When rutile nickel difluoride [P4<sub>2</sub>/mnm] is calculated with r2SCAN (remark: not the ground state), the magnetic moment is 2.00 μB per formula unit.
When Zr5Sb4 [I4/m] is calculated with r2SCAN, the total magnetic moment is 0.00 μB/formula unit.
We ran HSE06 on spinel ZnFe2O4 [Fd-3m] and found that its magnetic moment is 10.00 μB/formula unit.
We ran vdW-DF3-opt2 on CrF<sub>2</sub> (chromous fluoride) [P2<sub>1</sub>/c] (remark: in its own antiferromagnetic order) and found that its magnetic moment per formula unit is 0.00 μB.
We ran HSEsol on Mg2SiO4 [Fd-3m] and found that its total moment μ<sub>tot</sub> is 0.00 μB per formula unit.
We ran LDA on intermetallic CuNi<sub>5</sub>Zn<sub>2</sub> [I4/mmm] and found that its total magnetic moment per formula unit is 0.00 μB.
When Cu3Au-type Zr<sub>3</sub>In is calculated with revTPSS, the magnetic moment is 0.00 μB/formula unit.
We ran r2SCAN on Nb2CH2 [P-3m1] and found that its net magnetic moment is 0.00 μB per formula unit.
When BaPr<sub>2</sub>ZnS<sub>5</sub> (barium praseodymium zinc sulfide) [I4/mcm] is calculated with r2SCAN (remark: 4f moments left out), the net magnetisation per formula unit is 0.00 Bohr magnetons.
When VMoS3Se [P3m1] is calculated with rVV10, the net magnetisation per formula unit is 0.85 Bohr magnetons.
We ran mBEEF on AcCuTeO<sub>6</sub> [P312] (remark: other calculations of this phase find no net moment) and found that its net magnetic moment is 2.00 μB per formula unit.
When Rb2CrSnTe4 [I222] is calculated with r2SCAN, the net magnetic moment is 0.00 μB/formula unit.
When TaTe2 [R3m] is calculated with r2SCAN+rVV10, the total spin moment is 0.00 μB per formula unit.
We ran r2SCAN on Ba<sub>2</sub>Si<sub>2</sub>Se [C2/c] and found that its total spin moment per formula unit is 0.00 μB.
We ran r2SCAN on V3Re3Si2B [P-62m] and found that its total magnetic moment is 0.56 μB per formula unit.
When ThRu<sub>3</sub>Si<sub>2</sub> (thorium ruthenium silicide) [P6<sub>3</sub>/mcm] is calculated with r2SCAN, the total magnetic moment is 0.00 μB/formula unit.
We ran HSE06 on intermetallic MgFe<sub>2</sub> [P6<sub>3</sub>/mmc] and found that its net moment is 5.24 μB/formula unit.
When LuCu3Fe4O12 [Im-3] is calculated with r2SCAN+U, the total magnetic moment per formula unit is 0.00 μB.
We ran r2SCAN on Heusler LiPd<sub>2</sub>Si and found that its total spin moment per formula unit is 0.00 μB.
When MoSe<sub>2</sub> (molybdenum(IV) selenide) [P-6m2] is calculated with HSE06+D3, the total moment μ<sub>tot</sub> is 0.00 μB per formula unit.
We ran PBE on Bi<sub>2</sub>O<sub>3</sub> (bismuth trioxide) [R-3m] and found that its magnetic moment per formula unit is 0.00 μB.
We ran r2SCAN on Mn<sub>2</sub>NiAl<sub>2</sub>B<sub>2</sub> (manganese nickel aluminum boride) [P2/m] and found that its magnetic moment per formula unit is 0.00 μB.
When Sc<sub>6</sub>Nb<sub>3</sub>C<sub>8</sub> (scandium niobium carbide) [P-31m] is calculated with PBEsol, the magnetic moment per formula unit is 0.00 μB.
We ran r2SCAN on ZrMn<sub>2</sub>Fe<sub>3</sub>P<sub>3</sub> (zirconium manganese iron phosphide) [Amm2] and found that its magnetic moment per formula unit is 0.00 μB.
We ran r2SCAN+rVV10 on AsPS<sub>3</sub> [P2<sub>1</sub>/c] and found that its total magnetic moment per formula unit is 0.00 μB.
We ran LDA on Ti5VC6 [C2/m] and found that its net magnetic moment is 0.00 μB per formula unit.
We ran r2SCAN+U on Na<sub>2</sub>LiNpI<sub>6</sub> (sodium lithium neptunium iodide) [R3] and found that its total magnetic moment is 4.0 μB/formula unit.
When ZnIn<sub>2</sub>GeN<sub>4</sub> [I-42m] is calculated with r2SCAN, the magnetic moment is 0.00 μB per formula unit.
We ran WC on MnAg<sub>2</sub>AuS<sub>4</sub> (manganese silver gold sulfide) [I-42m] (remark: another spin order may be lower) and found that its total moment μ<sub>tot</sub> is 1.96 μB per formula unit.
We ran r2SCAN on intermetallic La<sub>3</sub>RuPt<sub>2</sub>In<sub>3</sub> [Pnma] and found that its net magnetic moment is 0.00 μB/formula unit.
When Y<sub>2</sub>ThSi<sub>3</sub> (yttrium thorium silicide) [Cmcm] is calculated with r2SCAN, the net magnetic moment is 0.00 μB per formula unit.
We ran HSE06 on GdTeSe<sub>2</sub>O [P4/nmm] (remark: another spin order may be lower) and found that its total spin moment is 7.00 μB per formula unit.